Computed values

tetragonal Mg₂CdZnO₄ (I4̄2m, #121)
functional: GGA-PBEsol
enthalpy of formation: -1.93 eV per atom

monoclinic Tl₂NpSnS₄ (P2/m, #10)
functional: r²SCAN+rVV10
E above hull: 36 meV atom⁻¹
energy of cohesion: 4.17 eV per atom
density ρ: 6.97 g/cm3
formation energy with SOC: -0.946 eV per atom

rock-salt strontium monoxide (100) (Fm3̄m, #225), outermost layer SrO, subsurface SrO, from the bulk band edges
functional: r²SCAN
E_vac − E_VBM: 3.94 eV

tetragonal Mg₂Zn₃SeS₄ (I4̄m2, #119)
functional: r²SCAN
isochoric specific heat capacity (298 K): 0.497 J/g·K

orthorhombic ZrPdIn₂ (Cmcm, #63)
functional: r²SCAN
EFG V_zz (Zr): -1.99 ×10²¹ V/m²
Zr-site field-gradient asymmetry parameter: 0.57
Zr quadrupolar coupling constant C_Q (absolute value): 8.47 MHz
highest nuclear quadrupole resonance frequency of zirconium: 2.41 MHz
EFG V_zz (Pd): 4.21 ×10²¹ V/m²
Pd-site field-gradient asymmetry parameter: 0.06

orthorhombic Ba₈AgP₅ (P222₁, #17)
functional: Slack's formula on r²SCAN+rVV10's elastic constants
κ_L (Slack, 300 K): 1.2 W/m-K

hexagonal WSe₂(0001) with a trigonal Pr₂O₃(0001) overlayer
functional: r²SCAN+rVV10
separation work: 0.358 J/m^2
shortest distance across the interface: 3.17 Å
potential step due to the interface dipole: 0.0154 eV

tetragonal HfTiCoIn (P4mm, #99)
functional: SOGGA
net spin moment: 0.09 μB per atom

orthorhombic TaV₅Mn₆ (Cmmm, #65)
functional: r²SCAN
net spin moment: 0.17 μB per atom

VTiSiC3 (P3m1)
functional: GGA-PBEsol
lowest zone-center optical phonon frequency (negative if imaginary): 96.90 cm^-1

PdSb₂/Si(110) interface
functional: r²SCAN
interfacial energy γ: 0.67 J/m^2

tetragonal Ba₂SnO₄(001) with a rhombohedral Ba₃Nb₂O₈(011̄2) overlayer
functional: r²SCAN+rVV10
separation work: 0.614 J/m^2
shortest distance across the interface: 2.50 Å
potential step due to the interface dipole: 0.411 eV

cubic Fr₂TlSbI₆ (Fm3̄m, #225)
functional: r²SCAN+rVV10
E above hull: 36 meV atom⁻¹
density ρ: 5.29 g/cm3
formation energy with SOC: -0.972 eV per atom

monoclinic potassium azidotetrazolate (P2₁/c, #14)
functional: r²SCAN
vibrational frequency with the highest IR intensity: 2253 cm^-1
highest infrared intensity among the vibrational modes: 819 km/mol
IR intensity summed over all modes: 1813 km/mol
wavenumber of the highest-lying longitudinal polar phonon: 2276 cm^-1

Ce2O2S (P-3m1)
functional: r²SCAN
enthalpy of formation: -3.39 eV per atom
measured: formation enthalpy = -1696.6 kJ/mol (hexagonal, 298 K)

Ni2ZrSb (P63/mmc)
functional: PBEsol+SOC
superconducting energy gap: 0.077 meV
London penetration depth λ_L: 77 nm
superconducting coherence length: 520 nm
Sommerfeld constant γ including the electron-phonon factor (1 + λ): 10 mJ/(K² mol of formula units)
sum of the spin-up and spin-down DOS at the Fermi energy: 0.75 per eV per atom
ħω_p: 3.1 eV

Ba2Ga2TaNbO10 (P-1), +2.4% biaxial strain in the (001) plane
functional: GGA-PBEsol
strain-induced change in total energy: 8.354 meV atom⁻¹
average in-plane stress (σ_xx + σ_yy)/2 (tensile > 0): 3.807 GPa

SrGe3S4 (Pm), at 600 K
functional: r²SCAN
κ_ph ∥ a: 0.71 W/m-K
lattice thermal conductivity κ_l in the b direction: 1.6 W/m-K
κ_lat (c axis): 0.72 W/m-K

Mg4Pd3Zn (R-3m)
functional: LAK
density of states within about 0.2 eV of the Fermi energy: 0.344 states/eV per atom

tetragonal LaAgAuGa₂ (P4/nmm, #129)
functional: MACE-MPA-0 (machine-learned potential)
isotropic shear modulus μ (Hill approximation): 22.51 GPa
VRH Young's modulus: 61.61 GPa
elastic constant C11: 111.6 GPa
elastic constant C12: 47.13 GPa
elastic constant C13: 70.86 GPa
elastic constant C33: 105.2 GPa

monoclinic SbAs₃Te₆ (P2₁/m, #11), interstitial H atom
functional: r²SCAN+rVV10, against HSE06's band edges
depth of the deepest CTL from the closest band edge: 0.28 eV
donor CTL below the CB minimum: 0.38 eV
acceptor ionization energy ΔE_A from the valence band edge: 0.28 eV
formation energy of H_i⁺ at the VBM: 1.02 eV

monoclinic Li₂USn₃Se₆ (C2/m, #12)
functional: r²SCAN+rVV10
number of electrons in occupied 4p states per Se atom: 4.6
normalized first moment of the occupied Se 4p projected density of states about the VBM: -3.17 eV

CsNaPaCl6 (P-31c)
functional: r²SCAN+rVV10
energy offset ΔE to the next same-spin valence band: 0.00 eV

Sr2Au2Zn3 (C2/m)
functional: r²SCAN
electronic density of states at the Fermi level N(E_F): 0.50 per eV per atom